| Formula | Space group | Method | Result |
|---|---|---|---|
| RbKBeI4 | P21/m | r2SCAN+rVV10 | nearest-neighbour bond length d(Be–I) 2.41 Å; nearest-neighbour bond length d(K–I) 3.47 Å; nearest-neighbour bond length d(Rb–I) 3.67 Å |
| BaZnIn3 | I4mm | r2SCAN meta-GGA | ab-plane electron-phonon resistivity at room temperature 16.93 μΩ·cm; phonon contribution to the c-axis resistivity at room temperature 32.40 μΩ·cm; e-ph coupling constant 0.419; electron MFP at room temperature 9.411 nm |
| AlInP2 (100) [zincblende (110)] deposited on Ga2AsP (100) [zincblende (110)] | - | r2SCAN+rVV10 | ideal work of separation 2.16 J/m^2; minimum distance across the interface 2.34 Å; interface dipole barrier 0.00 eV |
| Rb2BeI4 | P21/m | r2SCAN+rVV10 | nearest-neighbour bond length d(Be–I) 2.41 Å; nearest-neighbour bond length d(Rb–I) 3.56 Å |